DFT results

Co₄DyB [P6/mmm]; r2SCAN; local magnetic moment on B excluding 4f moments: -0.08 μ_B